DFT results

Within r²SCAN, amorphous Zr59B23Al18 (remark: a learned potential made the glass) is found to have a mass density (ρ) of 5.622 g/cc, an average coordination number of 11.597, an average bond length of 2.929 Å and an E_form of -0.284 eV atom⁻¹.
Within r²SCAN, orthorhombic CIrRe₄ (Pmm2) is found to have a calculated density of 20.21 g/cc, a signed distance to the hull of all other phases (positive above) of 61 meV/atom, a crystal binding energy relative to isolated atoms of 7.60 eV atom⁻¹ and a DOS at the Fermi level of 0.53 per eV per atom.
Within r2SCAN+rVV10, monoclinic F₅OPSi (P2₁/m) is found to have a calculated density of 2.26 g/cc, a signed distance to the hull of all other phases (positive above) of 77 meV/atom and a crystal binding energy relative to isolated atoms of 4.80 eV atom⁻¹.
Within r²SCAN, orthorhombic BCa₂FO₃ (Pnma) is found to have a calculated density of 2.93 g/cc, a signed distance to the hull of all other phases (positive above) of -2 meV/atom and a crystal binding energy relative to isolated atoms of 6.21 eV atom⁻¹.
BiAlTeCl4 (I-4) was studied in r²SCAN, where its calculated density equals 3.75 g/cc, its signed distance to the hull of all other phases (positive above) equals -8 meV/atom and its crystal binding energy relative to isolated atoms equals 3.23 eV atom⁻¹.
orthorhombic CMn₂ScSi (Cmcm) was studied in r²SCAN, where its calculated density equals 5.07 g/cc, its signed distance to the hull of all other phases (positive above) equals 28 meV/atom, its crystal binding energy relative to isolated atoms equals 5.00 eV atom⁻¹ and its DOS at the Fermi level equals 0.41 per eV per atom.
monoclinic Cu₂O₅V (C2/m) was studied in r2SCAN+U, where its calculated density equals 4.13 g/cc and its signed distance to the hull of all other phases (positive above) equals 90 meV/atom.
Within r2SCANh, orthorhombic Bi₁₆InMg₇O₄₈ (Fmmm) is found to have a calculated density of 7.98 g/cc and a signed distance to the hull of all other phases (positive above) of 22 meV/atom.
Within r2SCAN+rVV10, non-crystalline 84.5SiO2–12.4TiO2–3.1Na2O (mol%) (remark: a learned potential made the glass) is found to have a mass density (ρ) of 2.331 g/cc, an elastic modulus of 60.843 GPa, a cation coordination number (mean) of 4.167, an average bond length of 1.723 Å and an E_form of -2.972 eV atom⁻¹.
cubic Ca₇La (Fm-3m) (NM calculation) was studied in r²SCAN, where its calculated density equals 2.05 g/cc, its crystal binding energy relative to isolated atoms equals 2.27 eV atom⁻¹ and its DOS at the Fermi level equals 1.837 per eV per atom.
Within r²SCAN, Ba2YIrO6 (Fm-3m) is found to have a calculated density of 7.42 g/cc, a signed distance to the hull of all other phases (positive above) of -54 meV/atom, a crystal binding energy relative to isolated atoms of 5.87 eV atom⁻¹ and a DOS at the Fermi level of 0.30 per eV per atom.
orthorhombic AgAu₂PS₄ (I222) was studied in r2SCAN+rVV10, where its calculated density equals 6.40 g/cc.
trigonal GeIO₆Sc (P312) was studied in HSE06, where its calculated density equals 4.785 g/cc, its average nearest-neighbor distance equals 1.959 Å, its unit-cell edge length a equals 5.301 Å, its lattice parameter c equals 4.856 Å and its Ge-site bond length averaged over the 6 nearest neighbours equals 2.385 Å.
Within r2SCAN+rVV10, amorphous Sb32Ge25Ga13S30 (remark: a learned potential made the glass) is found to have a mass density (ρ) of 4.82 g/cc.
glassy Sn₂₀.₁In₁₅.₈O₆₄ was studied in r2SCAN+rVV10 (remark: a learned potential made the glass), where its mass density (ρ) equals 6.72 g/cc.
columbite Nb₂NiO₆ was studied in r2SCAN+U, where its calculated density equals 5.61 g/cc and its signed distance to the hull of all other phases (positive above) equals -41 meV/atom.
Within r2SCAN+rVV10, orthorhombic LaNiSn (Pnma) is found to have a calculated density of 7.95 g/cc, a signed distance to the hull of all other phases (positive above) of -4 meV/atom, a crystal binding energy relative to isolated atoms of 4.87 eV atom⁻¹ and a DOS at the Fermi level of 0.65 per eV per atom.
cubic FeMo₃ (Pm-3n) was studied in r²SCAN, where its calculated density equals 9.694 g/cc, its average nearest-neighbor distance equals 2.523 Å, its unit-cell edge length a equals 4.901 Å and its Mo-site bond length averaged over the 14 nearest neighbours equals 2.848 Å.
glassy B–Al–Si–O–N (20 at.% B, 12.2 at.% Al, 11.3 at.% Si, 28.3 at.% O and 28.3 at.% N) was studied in r2SCAN+rVV10 (remark: a learned potential made the glass), where its mass density (ρ) equals 2.523 g/cc, its elastic modulus equals 121.379 GPa, its cation coordination number (mean) equals 3.580, its average bond length equals 1.643 Å and its E_form equals -1.864 eV atom⁻¹.
glassy Zr₁₅.₁La₇.₇Ta₆.₁Hf₄.₇O₆₆.₄ was studied in r2SCAN+rVV10 (remark: a learned potential made the glass), where its mass density (ρ) equals 6.717 g/cc, its elastic modulus equals 105.021 GPa, its cation coordination number (mean) equals 6.541, its average bond length equals 2.203 Å and its E_form equals -3.592 eV atom⁻¹.
Within r²SCAN, rhombohedral BiCdSSe (R3m) is found to have a calculated density of 7.194 g/cc, an average nearest-neighbor distance of 2.890 Å, a unit-cell edge length a of 4.173 Å, a lattice parameter c of 19.86 Å and a Cd-site bond length averaged over the 6 nearest neighbours of 2.900 Å.
Within r²SCAN, tetragonal NbSe₄ (P4/mcc) is found to have a calculated density of 5.95 g/cc, a signed distance to the hull of all other phases (positive above) of 49 meV/atom, a crystal binding energy relative to isolated atoms of 3.91 eV atom⁻¹ and a DOS at the Fermi level of 0.23 per eV per atom.
UPt3 (P63/mmc) was studied in r²SCAN, where its calculated density equals 19.17 g/cc, its signed distance to the hull of all other phases (positive above) equals -67 meV/atom, its crystal binding energy relative to isolated atoms equals 6.51 eV atom⁻¹ and its DOS at the Fermi level equals 1.10 per eV per atom. As measured, UPt3 (P63/mmc) has a density of 19.43 g/cm³ (DO19 type, X-ray density, X-ray diffraction).
tetragonal Ag₂AuIn (P4mm) was studied in r²SCAN, where its calculated density equals 11.63 g/cc, its average nearest-neighbor distance equals 2.867 Å, its unit-cell edge length a equals 3.601 Å, its lattice parameter c equals 5.810 Å and its average distance from the Ag site to its first coordination shell equals 3.057 Å.
Within r²SCAN, hcp Ag (P6₃/mmc) ((11-20)-plane biaxial strain: +2%) is found to have a calculated density of 10.11 g/cc, an average nearest-neighbor distance of 2.842 Å, a minimum first-shell distance around Ag of 2.842 Å, a longest Ag–X distance (X = first-shell neighbor) of 2.967 Å and a strain component in the direction normal to (11-20) of -1.523 %. In experiments on unstrained Ag (Fm-3m), the density is 10490 kg/m³ (>99% pure).
Within r²SCAN, amorphous Fe82B13Nb5 (remark: a learned potential made the glass) is found to have a mass density (ρ) of 7.544 g/cc and an E_form of 0.075 eV atom⁻¹.
melt-quenched amorphous FeTaSiB (atomic ratio Fe:Ta:Si:B = 77:9:5:9) was studied in r²SCAN (remark: a learned potential made the glass), where its mass density (ρ) equals 8.626 g/cc, its average coordination number equals 12.35, its average bond length equals 2.566 Å and its E_form equals 0.042 eV atom⁻¹.
Rb2Sr2AsSb (P4mm) was studied in HSE06, where its calculated density equals 3.493 g/cc, its average nearest-neighbor distance equals 3.312 Å, its unit-cell edge length a equals 5.559 Å, its lattice parameter c equals 8.349 Å and its Sr-site bond length averaged over the 4 nearest neighbours equals 3.225 Å.
Within r2SCAN+rVV10, glassy GeSbTeSe (atomic ratio Ge:Sb:Te:Se = 40:26:14:20) (remark: a learned potential made the glass) is found to have a mass density (ρ) of 5.403 g/cc, an elastic modulus of 33.179 GPa, an average coordination number of 3.097, an average bond length of 2.632 Å and an E_form of 0.024 eV atom⁻¹.
orthorhombic La₂NiSb (Amm2) was studied in r²SCAN, where its calculated density equals 6.838 g/cc, its average nearest-neighbor distance equals 2.959 Å, its unit-cell edge length a equals 4.358 Å, its lattice constant b equals 4.401 Å, its lattice parameter c equals 11.61 Å and its average distance from the La site to its first coordination shell equals 3.211 Å.
Within r²SCAN, rhombohedral La₃O₆Sc (R3) is found to have a calculated density of 5.896 g/cc, an average nearest-neighbor distance of 2.219 Å, a unit-cell edge length a of 6.016 Å, a lattice parameter c of 15.04 Å, an average distance from La to its 6 nearest neighbors of 2.448 Å and an average distance from Sc to its 6 nearest neighbors of 2.158 Å.
monoclinic Be₂F₃I (Cm) was studied in HSE06+D3, where its calculated density equals 2.772 g/cc, its average nearest-neighbor distance equals 1.700 Å, its unit-cell edge length a equals 11.64 Å, its lattice constant b equals 4.628 Å, its lattice parameter c equals 4.774 Å and its cell angle beta (conventional cell) equals 109.9 degrees.